Calculated properties

Calculations on CeCl8Li2Pb (P-1, no. 2) with r2SCAN+rVV10 yield a hole mass (along c) of 2.0 m_e, a hole mass (at 8° from a) of 8.9 m_e and a hole mass (at 8° from the normal to the ac plane) of 10 m_e.
Calculations on Al5Ni (P4/mmm, no. 123) with r2SCAN+rVV10 yield a formation energy of -0.21 eV per atom.
Calculations on a neutral Ni-on-Al antisite (site 4 of 4) in Rh2Ni5Al7 (P2/m) (28-atom cell, from the pure elements) with r²SCAN yield a formation energy of 1.71 eV.
Calculations on Ga3InRh4Sr2 (P-4m2, no. 115) with r²SCAN yield a shear modulus of 31.7 GPa, a Young's modulus of 86.1 GPa, a Poisson ratio of 0.36, a density of 7.65 g/cm³, a hydrostatic bulk modulus of 101 GPa and a universal anisotropy index of 0.15.
With r2SCAN+rVV10, we obtain for Br6MgPu (P-31m, no. 162) a sizes of spin moments (with spin-orbit coupling, Pu) of 3.82 μB.
Calculations on Hf2TiPd2Al5 (P4/mbm) with r²SCAN yield a states at the Fermi level per eV per atom of its element (Hf 5d) of 0.75, a states at the Fermi level per eV per atom of its element (Ti 3d) of 1.06, a states at the Fermi level per eV per atom of its element (Pd 4d) of 0.20 and a states at the Fermi level per eV per atom of its element (Al 3p) of 0.20.
Calculations on BrCl2IMn2 (Cm, no. 8) with r2SCAN+rVV10 yield a lattice constant a of 6.661 Å, a lattice constant b of 3.839 Å and a lattice constant c of 12.47 Å.
Calculations on ThP2O7 (Pa-3) with r²SCAN yield a gap slope with pressure of 93.2 meV/GPa, a calculated gap slope with log volume of -10.7 eV, a calculated least direct gap slope with log volume of -10.6 eV and a hydrostatic bulk modulus of 115 GPa.
Calculations on Rb4Re6S13 (C2/c) with r2SCAN+rVV10 yield an energy above hull of 4 meV/atom, a cohesive energy of 4.87 eV/atom, a density of 5.59 g/cm³ and a formation energy with spin-orbit coupling of -0.880 eV/atom.
With r²SCAN, we obtain for P4RuSi4 (P1, no. 1) (at 600 K) a lattice thermal conductivity of 18 W/(m K), an isotopically pure lattice thermal conductivity of 19 W/(m K), a lattice thermal conductivity in 100 nm grains of 9.7 W/(m K), a lattice thermal diffusivity of 7.9 mm²/s, an isochoric heat capacity of 2.32 MJ/(m³ K) and a heat capacity weighted anharmonic linewidth percent of frequency of 0.68.
Calculations on Ca6Se3Te2 (C2/m, no. 12) with GGA-PBEsol yield a lowest optical phonon at the zone centre (negative if imaginary) of 67.21 cm⁻¹.
Calculations on Ta2Mo3 (I4/mmm) with r²SCAN yield a bulk modulus of 246 GPa.
Calculations on BeCuGaSe3 (Cm, no. 8) with r²SCAN yield a vibrational free energy (50 K) of 38 meV/atom, a vibrational free energy (100 K) of 34 meV/atom, a vibrational free energy (200 K) of 17 meV/atom, a vibrational free energy (298 K) of -11 meV/atom, a vibrational free energy (600 K) of -137 meV/atom and a vibrational free energy (1000 K) of -363 meV/atom.
With r2SCAN+U+rVV10, we obtain for CaCl6TiTl (C2/c, no. 15) an other spins edge below the valence band top of 0.91 eV and an other spins edge above the conduction band bottom of 0.62 eV.
Calculations on Cl8Li3MnNa3 (R-3m, no. 166) with r2SCAN+U yield a mean electron effective mass of 18.00 electron masses.
Calculations on AgPt7 (Fm-3m, no. 225) with r²SCAN yield a lattice constant a of 7.902 Å.
With PBEsol+DMFT, we obtain for a neutral Cu-on-Ni antisite in CuIn3Ni (P3m1, no. 156) (30-atom cell) a largest lasting moment of a d shell in the paramagnet of 0.037 μB and a largest instantaneous moment of a d shell of 0.937 μB.
With r²SCAN, we obtain for AgOSbTh (P4/nmm, no. 129) a volume of 20.6 Å³ per atom.
With r2SCAN+rVV10, we obtain for 2H-NbS2 (P63/mmc) a formation energy of -1.23 eV per atom. When NbS2 (phase not stated) is measured, the formation enthalpy is -356 kJ/mol (298.15 K).
With r²SCAN, we obtain for Ca4Hf3O10 (I4/mmm, no. 139) (on the lattice of Sr4Hf3O10) a mean electron effective mass of 0.56 electron masses.
With r2SCAN+rVV10, we obtain for Ba2MnS3 (Pnma, no. 62) (at 600 K) a lattice thermal conductivity (a) of 1.1 W/(m K), a lattice thermal conductivity (b) of 1.6 W/(m K) and a lattice thermal conductivity (c) of 1.0 W/(m K).
Calculations on Mo6O16Rb2Zn3 (P-3m1, no. 164) with HSE yield a calculated least direct gap of 2.82 eV.
Calculations on CuPTe3 (P42/mnm, no. 136) (-2.25% biaxial strain in the (001) plane) with MACE-MPA-0 (machine-learned potential) yield an energy relative to the unstrained cell of 1.978 meV/atom and a mean in-plane stress, positive in tension of -0.571 GPa.
With r²SCAN, we obtain for Rb2Na2CmO4 (C2/m, no. 12) a formation energy of -1.93 eV per atom.
Calculations on Ca5Mg3 (Cmmm, no. 65) with r²SCAN yield a volume of 34.1 Å³ per atom.
With r²SCAN, we obtain for AsCaCo (P4/nmm, no. 129) a bulk over shear modulus of 1.35, a longitudinal sound speed of 5.07 km/s, a transverse sound speed of 3.09 km/s, a mean sound speed of 3.42 km/s, a Debye temperature of 382 K and a minimum lattice thermal conductivity of 0.88 W/(m K).
With r²SCAN, we obtain for CuLaMg11 (C2/m, no. 12) a colour CIELAB (L*) of 89, a colour CIELAB (a*) of 2, a colour CIELAB (b*) of 2 and a colour CIELAB (C*) of 3.
Calculations on the Cu interstitial in monoclinic tungsten(VI) oxide (P21/c, no. 14) with r2SCAN with HSE06 band edges (remark: further charges may be stable) yield a zero phonon line (electron capture at charge +3) of 2.08 eV, a relaxation energy (electron capture at charge +3) of 1.17 eV, an emission peak if radiative (electron capture at charge +3) of 0.91 eV and an emission width at 300 K (electron capture at charge +3) of 0.66 eV.
With N12, we obtain for HfMgZn (P4/nmm, no. 129) a lowest optical phonon at the zone centre (negative if imaginary) of 95.40 cm⁻¹.
Calculations on the H interstitial in BaNaO9P3 (P212121, no. 19) (in the growth that favours it most) with r2SCAN with HSE06 band edges yield a formation energy with Fermi level in mid gap of 1.38 eV.
With r²SCAN, we obtain for β-zinc orthoarsenite a rms displacement along one axis at 0 K (Zn) of 0.046 Å, a rms displacement along one axis at 0 K (As) of 0.041 Å and a rms displacement along one axis at 0 K (O) of 0.063 Å.
Calculations on Ag2CaS4Sb (I-4m2, no. 119) with r²SCAN yield an interband ε2 (0.5 eV) of 14, an interband ε2 (0.75 eV) of 4.0, an interband ε2 (1 eV) of 7.0, an interband ε2 (1.25 eV) of 13, an interband ε2 (1.5 eV) of 7.6 and an interband ε2 (2 eV) of 4.6.